Computed values

Ca2GeNi3 (P6_3/mmc)
functional: r²SCAN
ħω_p: 3.07 eV
√⟨v_F²⟩: 2.91 ×10⁵ m/s
ρ0 × λ: 16.8 ×10⁻¹⁶ Ω m²
ωp,min: 2.12 eV
maximum plasma frequency: 4.39 eV
resistivity–mean free path product along the best axis: 8.70 ×10⁻¹⁶ Ω m²